Computed values

| compound | symmetry | system | method | remark | result |
|---|---|---|---|---|---|
| Be1 Mg1 S2 | I-42d | Al incorporated on the Be sublattice, in the growth limit that most favours this defect | r2SCAN with HSE06 band edges | - | formation energy with Fermi level in mid gap -0.57 eV |
| As1 Nb1 O5 | P4/n | N incorporated on the O sublattice, 8g site at (0.05, 0.7, 0.77) | r2SCAN with HSE06 band edges | further charges may be stable | emission width at 300 K (electron capture at charge 0) 0.71 eV |
| Al1 Au1 La4 | P2₁/m | - | r2SCAN | - | mean Bader basin volume (La) 27.8 Å³; mean Bader basin volume (Au) 36.9 Å³; mean Bader basin volume (Al) 34.4 Å³ |
| NaHf2N3 | P-3m1 | -0.5% biaxial strain in the (0001) plane | PET-MAD-S 1.6 (machine-learned potential) | - | lowest optical phonon at the zone centre (negative if imaginary) 70.75 cm⁻¹ |
| Ag3 Pd4 Sn1 | I4/mmm | - | r2SCAN | - | mean Bader basin volume (Pd) 16.8 Å³; mean Bader basin volume (Ag) 15.9 Å³; mean Bader basin volume (Sn) 16.1 Å³ |
| Sc12PdIn3 | P4/mmm | - | r2SCAN | - | states at the Fermi level 0.80 per eV per atom |
| Au1 Sc1 Y1 | P-62m | - | r2SCAN | - | bulk modulus 82 GPa |
| Cd3 S2 Se1 | P-4m2 | - | r2SCAN | - | density 5.017 g/cm³; mean distance to the nearest neighbour 2.575 Å; lattice constant a 4.221 Å; lattice constant c 17.85 Å; mean distance from the Cd site to its 4 nearest neighbours 2.582 Å |
| Au1 Cu1 Mg4 Rh2 | R-3m | Sn incorporated on the Mg sublattice (14-fold site), 1/16 substitution | HSE06 | doubtful: it includes the strain energy of another functional's geometry | substitution energy -0.22 eV |
| Cu4 S1 Se1 Te2 | I-42m | - | r2SCAN | - | states at the Fermi level per eV per atom of its element (Cu 3d) 0.39; states at the Fermi level per eV per atom of its element (Te 5s) 0.016; states at the Fermi level per eV per atom of its element (Te 5p) 0.96; states at the Fermi level per eV per atom of its element (Se 4p) 0.70; states at the Fermi level per eV per atom of its element (S 3p) 0.49 |
| Ni3Pt2Ga2 | C2/m | - | r2SCAN | - | formation energy -0.32 eV per atom |
| CsZn2(BO3)Cl2 | R32 | - | r2SCAN | - | hole mass (in the ab plane) 1.5 m_e |